{"compound": "amorphous Al56Lu33Si11 oxynitride with 50% N", "method": "r²SCAN+rVV10", "remark": "a learned potential made the glass; this method failed its lab check; its conductivities tend to be low", "Allen–Feldman κ at 600 K [W m⁻¹ K⁻¹]": 1.00}
{"compound": "amorphous Al79Nb21 oxide", "method": "r²SCAN+rVV10", "remark": "a learned potential made the glass; this method failed its lab check; its conductivities tend to be low", "Allen–Feldman κ at 600 K [W m⁻¹ K⁻¹]": 1.56}
{"compound": "amorphous Hf87Zr13 oxynitride with 6% N", "method": "r²SCAN+rVV10", "remark": "a learned potential made the glass; this method failed its lab check; its conductivities tend to be low", "Allen–Feldman κ at 100 K [W m⁻¹ K⁻¹]": 0.406, "Allen–Feldman κ at 150 K [W m⁻¹ K⁻¹]": 0.562, "Allen–Feldman κ at 200 K [W m⁻¹ K⁻¹]": 0.683, "Allen–Feldman κ at 250 K [W m⁻¹ K⁻¹]": 0.772, "Allen–Feldman κ at 400 K [W m⁻¹ K⁻¹]": 0.917, "Allen–Feldman κ at 500 K [W m⁻¹ K⁻¹]": 0.962}
{"compound": "a-Al0.88Si0.12OxNy (N/(N+O) = 0.5)", "method": "r²SCAN+rVV10", "remark": "a learned potential made the glass; this method failed its lab check; its conductivities tend to be low", "Allen–Feldman κ at 600 K [W m⁻¹ K⁻¹]": 1.86}
{"compound": "a-SiO2-MgO-Al2O3 (34.4 mol% MgO and 4.2 mol% Al2O3, balance SiO2)", "method": "r²SCAN+rVV10", "remark": "a learned potential made the glass; this method failed its lab check; its conductivities tend to be low", "Allen–Feldman κ at 600 K [W m⁻¹ K⁻¹]": 1.21}
{"compound": "a-Ag15As15Sb20Se50", "method": "r²SCAN+rVV10", "remark": "a learned potential made the glass; this method failed its lab check; its conductivities tend to be low", "Allen–Feldman κ at 100 K [W m⁻¹ K⁻¹]": 0.159, "Allen–Feldman κ at 150 K [W m⁻¹ K⁻¹]": 0.168, "Allen–Feldman κ at 200 K [W m⁻¹ K⁻¹]": 0.172, "Allen–Feldman κ at 250 K [W m⁻¹ K⁻¹]": 0.174, "Allen–Feldman κ at 400 K [W m⁻¹ K⁻¹]": 0.176, "Allen–Feldman κ at 500 K [W m⁻¹ K⁻¹]": 0.176}
{"compound": "a-Ge48Se38Te14", "method": "r²SCAN+rVV10", "remark": "a learned potential made the glass; this method failed its lab check; its conductivities tend to be low", "Allen–Feldman κ at 600 K [W m⁻¹ K⁻¹]": 0.188}
{"compound": "a-Ge25Se53Si22", "method": "r²SCAN+rVV10", "remark": "a learned potential made the glass; this method failed its lab check; its conductivities tend to be low", "Allen–Feldman κ at 100 K [W m⁻¹ K⁻¹]": 0.160, "Allen–Feldman κ at 150 K [W m⁻¹ K⁻¹]": 0.173, "Allen–Feldman κ at 200 K [W m⁻¹ K⁻¹]": 0.180, "Allen–Feldman κ at 250 K [W m⁻¹ K⁻¹]": 0.183, "Allen–Feldman κ at 400 K [W m⁻¹ K⁻¹]": 0.188, "Allen–Feldman κ at 500 K [W m⁻¹ K⁻¹]": 0.189}
{"compound": "a-Al2O3-Nb2O5 (29 mol% Nb2O5, balance Al2O3)", "method": "r²SCAN+rVV10", "remark": "a learned potential made the glass; this method failed its lab check; its conductivities tend to be low", "Allen–Feldman κ at 600 K [W m⁻¹ K⁻¹]": 1.37}
{"compound": "amorphous Sb13Se48Te39", "method": "r²SCAN+rVV10", "remark": "a learned potential made the glass; this method failed its lab check; its conductivities tend to be low", "Allen–Feldman κ at 100 K [W m⁻¹ K⁻¹]": 0.141, "Allen–Feldman κ at 150 K [W m⁻¹ K⁻¹]": 0.147, "Allen–Feldman κ at 200 K [W m⁻¹ K⁻¹]": 0.149, "Allen–Feldman κ at 250 K [W m⁻¹ K⁻¹]": 0.150, "Allen–Feldman κ at 400 K [W m⁻¹ K⁻¹]": 0.151, "Allen–Feldman κ at 500 K [W m⁻¹ K⁻¹]": 0.152}
{"compound": "amorphous Si16Sb12Te49S23", "method": "r²SCAN+rVV10", "remark": "a learned potential made the glass; this method failed its lab check; its conductivities tend to be low", "Allen–Feldman κ at 100 K [W m⁻¹ K⁻¹]": 0.109, "Allen–Feldman κ at 150 K [W m⁻¹ K⁻¹]": 0.114, "Allen–Feldman κ at 200 K [W m⁻¹ K⁻¹]": 0.116, "Allen–Feldman κ at 250 K [W m⁻¹ K⁻¹]": 0.117, "Allen–Feldman κ at 400 K [W m⁻¹ K⁻¹]": 0.119, "Allen–Feldman κ at 500 K [W m⁻¹ K⁻¹]": 0.119}
{"compound": "a-Al0.75Hf0.25OxNy (N/(N+O) = 0.12)", "method": "r²SCAN+rVV10", "remark": "a learned potential made the glass; this method failed its lab check; its conductivities tend to be low", "Allen–Feldman κ at 100 K [W m⁻¹ K⁻¹]": 0.391, "Allen–Feldman κ at 150 K [W m⁻¹ K⁻¹]": 0.616, "Allen–Feldman κ at 200 K [W m⁻¹ K⁻¹]": 0.798, "Allen–Feldman κ at 250 K [W m⁻¹ K⁻¹]": 0.935, "Allen–Feldman κ at 400 K [W m⁻¹ K⁻¹]": 1.17, "Allen–Feldman κ at 500 K [W m⁻¹ K⁻¹]": 1.25}
{"compound": "a-Sn0.4Zn0.36In0.24O1.52", "method": "r²SCAN+rVV10", "remark": "a learned potential made the glass; this method failed its lab check; its conductivities tend to be low", "Allen–Feldman κ at 100 K [W m⁻¹ K⁻¹]": 0.449, "Allen–Feldman κ at 150 K [W m⁻¹ K⁻¹]": 0.591, "Allen–Feldman κ at 200 K [W m⁻¹ K⁻¹]": 0.688, "Allen–Feldman κ at 250 K [W m⁻¹ K⁻¹]": 0.755, "Allen–Feldman κ at 400 K [W m⁻¹ K⁻¹]": 0.858, "Allen–Feldman κ at 500 K [W m⁻¹ K⁻¹]": 0.889}
{"compound": "a-Al2O3-HfO2 (38.9 mol% Al2O3, balance HfO2)", "method": "r²SCAN+rVV10", "remark": "a learned potential made the glass; this method failed its lab check; its conductivities tend to be low", "Allen–Feldman κ at 600 K [W m⁻¹ K⁻¹]": 1.17}
{"compound": "a-Al0.73La0.27OxNy (N/(N+O) = 0.17)", "method": "r²SCAN+rVV10", "remark": "a learned potential made the glass; this method failed its lab check; its conductivities tend to be low", "Allen–Feldman κ at 600 K [W m⁻¹ K⁻¹]": 1.14}
{"compound": "amorphous Al75Hf10Zr10Si5 oxide", "method": "r²SCAN+rVV10", "remark": "a learned potential made the glass; this method failed its lab check; its conductivities tend to be low", "Allen–Feldman κ at 600 K [W m⁻¹ K⁻¹]": 1.40}